DFT results

monoclinic zirconia (P21/c, No. 14), Hf_Zr-F_i
functional: HSE06 hybrid DFT
remark: Hf_Zr–F_i can rearrange into a lower defect
magnetic moment (q = 0): 1 Bohr magnetons
magnetic moment (q = -1): 0 Bohr magnetons

zinc selenide, Cl_Se-H_i
functional: HSE06 hybrid DFT
remark: Cl_Se–H_i(+2) is lower with its parts further apart
magnetic moment (q = +2): 0 Bohr magnetons

4H-SiC (P63mc), P on C's site next to a vacancy of C
functional: HSE06 hybrid DFT
magnetic moment (q = +3): 0 Bohr magnetons
magnetic moment (q = +2): 1 Bohr magnetons
magnetic moment (q = +1): 0 Bohr magnetons
magnetic moment (q = -1): 0 Bohr magnetons

wurtzite AlN (P63mc), Li on Al's site next to O on N's site
functional: HSE06 hybrid DFT
remark: another spin is within 0.1 eV
magnetic moment (q = +1): 2 Bohr magnetons